Simulation summary

MgNi2O4 [P2/m, no. 10] (temperature: 300) was studied in r2SCAN+U, where its four-phonon scattering fraction for heat-carrying modes at 300 K from the Boltzmann transport equation with r2SCAN+U equals 3.2 %, its thermal-conductivity-weighted median phonon mean free path Λ_50 at 300 K (Boltzmann transport, r2SCAN with Hubbard U) equals 43.0 nm and its relative increase in r²SCAN+U κ_ph at T = 300 K with isotope scattering switched off equals 4.5 %.